formula, symmetry, system, method, result
Ru4Ti3Hf, #47, -, r2SCAN, imaginary part of the interband dielectric function at 3 eV 26; imaginary part of the interband dielectric function at 5 eV 15
Ga2Ni8Sb, #12, -, r2SCAN, Sb quadrupolar coupling magnitude 83.5 MHz; highest ν_NQR(Sb) 25.0 MHz
tin telluride (SnTe), #62, conduction-band electrons, HSE06 + SOC, maximum PF/τ at 600 K 36 ×10¹⁰ W/(m K² s); maximum PF/τ at 900 K 63 ×10¹⁰ W/(m K² s)
Li3SbS3, Pna21, "(100) surface, ending in S over Li, from the bulk band edges", r2SCAN, E_vac − E_VBM 5.77 eV